First-principles data

PBEsol+DMFT predicts that a Nb_Ge center in alpha-germanium monosulfide (1 in every 16 substituted) has a largest screened d-shell local moment in the paramagnetic phase of 2.485 μB and a largest instantaneous d-shell magnetic moment of 2.767 μB.
PBEsol+DMFT gives B2 CoGa (Pm-3m) a largest screened d-shell local moment in the paramagnetic phase of 0.209 μB and a largest instantaneous d-shell magnetic moment of 1.368 μB.
PBEsol+DMFT gives VReTe4 (Cm) (at 4 GPa) a largest screened d-shell local moment in the paramagnetic phase of 0.195 μB, a largest instantaneous d-shell magnetic moment of 1.855 μB and a quasiparticle mass enhancement of 1.117.
PBEsol+DMFT predicts that a neutral Li_i center in BaIrRhO6 (P312) (27-atom supercell) has a largest screened d-shell local moment in the paramagnetic phase of 0.098 μB and a largest instantaneous d-shell magnetic moment of 1.258 μB.
PBEsol+DMFT gives Sc4Ru (R-3m) a largest screened d-shell local moment in the paramagnetic phase of 0.027 μB, a largest instantaneous d-shell magnetic moment of 1.453 μB and a quasiparticle mass enhancement of 1.008.
PBEsol+DMFT predicts that a Sn_As center in a sheet of MnAsS4 (1 in every 6 substituted) has a largest screened d-shell local moment in the paramagnetic phase of 2.603 μB and a largest instantaneous d-shell magnetic moment of 2.944 μB.
PBEsol+DMFT gives MgTi3Co4 (R-3m) a largest screened d-shell local moment in the paramagnetic phase of 0.430 μB, a largest instantaneous d-shell magnetic moment of 1.628 μB and a quasiparticle mass enhancement of 1.643.
PBEsol+DMFT predicts that TiCr2Pd9 (P4/mmm) has a largest screened d-shell local moment in the paramagnetic phase of 4.221 μB and a largest instantaneous d-shell magnetic moment of 4.329 μB.
PBEsol+DMFT gives Ni8Al (I4/mmm) (on the lattice of Cr8Al) a largest screened d-shell local moment in the paramagnetic phase of 0.390 μB, a largest instantaneous d-shell magnetic moment of 1.046 μB and a quasiparticle mass enhancement of 2.361.
PBEsol+DMFT predicts that Zr8Rh2FeNi (P422) (1 + 1 superlattice) has a largest screened d-shell local moment in the paramagnetic phase of 0.323 μB, a largest instantaneous d-shell magnetic moment of 1.791 μB and a quasiparticle mass enhancement of 1.071.
PBEsol+DMFT gives a Mn_Zn center in LiNbO3-type zinc metatitanate (Mn doping level: 25%) a largest screened d-shell local moment in the paramagnetic phase of 4.781 μB and a largest instantaneous d-shell magnetic moment of 4.804 μB.
PBEsol+DMFT predicts that CrRh4 (I4/m) (-0.5% uniaxial strain along [100]) has a largest screened d-shell local moment in the paramagnetic phase of 1.840 μB, a largest instantaneous d-shell magnetic moment of 2.755 μB and a quasiparticle mass enhancement of 2.124.
PBEsol+DMFT gives CoCu3Ni4 (P4/mmm) a largest screened d-shell local moment in the paramagnetic phase of 1.114 μB, a largest instantaneous d-shell magnetic moment of 1.691 μB and a quasiparticle mass enhancement of 2.375.
PBEsol+DMFT gives HfTiCN (R3m) a largest screened d-shell local moment in the paramagnetic phase of 0.044 μB, a largest instantaneous d-shell magnetic moment of 1.478 μB and a quasiparticle mass enhancement of 1.093.
PBEsol+DMFT gives FeRhPt (I4mm) (remark: not the ground state) a largest screened d-shell local moment in the paramagnetic phase of 2.245 μB and a largest instantaneous d-shell magnetic moment of 2.635 μB.
PBEsol+DMFT predicts that delafossite PdCoO2 ([1-100], [0001] shear strain component = +3%) has a largest screened d-shell local moment in the paramagnetic phase of 0.061 μB, a largest instantaneous d-shell magnetic moment of 1.033 μB and a quasiparticle mass enhancement of 1.230.
PBEsol+DMFT predicts that V2CrB6 (P6/mmm) has a largest screened d-shell local moment in the paramagnetic phase of 0.734 μB, a largest instantaneous d-shell magnetic moment of 2.017 μB and a quasiparticle mass enhancement of 1.620.
PBEsol+DMFT gives Fe3GaZn2 (P4/mmm) a largest screened d-shell local moment in the paramagnetic phase of 1.836 μB, a largest instantaneous d-shell magnetic moment of 2.270 μB and a quasiparticle mass enhancement of 3.907.
PBEsol+DMFT predicts that a (100) film of CaCo2P2 (about 8 Å thick (on the ordered crystal's own axes), with Mg for the outermost Ca) has a largest screened d-shell local moment in the paramagnetic phase of 0.356 μB, a largest instantaneous d-shell magnetic moment of 1.423 μB and a quasiparticle mass enhancement of 1.442.
PBEsol+DMFT predicts that Zr3Ni4Ge4 (Immm) ((001) in-plane biaxial strain of +2.4%) has a largest screened d-shell local moment in the paramagnetic phase of 0.051 μB, a largest instantaneous d-shell magnetic moment of 1.006 μB and a quasiparticle mass enhancement of 1.178.
PBEsol+DMFT predicts that Co5Cu2 (Immm) has a largest screened d-shell local moment in the paramagnetic phase of 1.000 μB, a largest instantaneous d-shell magnetic moment of 1.661 μB and a quasiparticle mass enhancement of 2.704.
PBEsol+DMFT gives V4Cr2N3 (C2) a largest screened d-shell local moment in the paramagnetic phase of 0.448 μB, a largest instantaneous d-shell magnetic moment of 2.041 μB and a quasiparticle mass enhancement of 1.388.
PBEsol+DMFT predicts that CrRh4NiGa2 (P4/mmm) has a largest screened d-shell local moment in the paramagnetic phase of 2.909 μB and a largest instantaneous d-shell magnetic moment of 3.252 μB.